Calculated properties

Task: estimate the PET-OMat-S (machine-learned potential) result for Pt3Zn [I4/mmm, #139].
Answer: unit cell volume (Z = 2) 122.0 Å³

Q: What does DFT (PBEsol) give for LaVO3 [Pnma, #62]?
A: The unit cell volume is 234.9 Å³ and the number of formula units Z is 4.

Q: What does SCAN give for Na2Te [I4/mmm, #139]?
A: The unit cell volume (Z = 2) is 192.5 Å³ and the volume per atom is 32.08 Å³.

Q: What does r2SCAN+rVV10 give for NaSbTe2 [Fd-3m, #227]?
A: The unit cell volume is 1980 Å³ and the number of formula units Z is 16.